Calculated properties

Compound; Symmetry; Theory; Remark; HSE06 min(CBO, VBO) vs. CdTe [eV]; VBO for holes coming from CdTe (HSE06, most stable face) [eV]; E_CBM − E_CBM(CdTe) for the most stable facet in HSE06 [eV]
(01-11) Nd2O2Se surface; P-3m1; band alignment (HSE06, as a correction to r2SCAN+rVV10); 4f levels left out; -0.37; -0.37; 1.93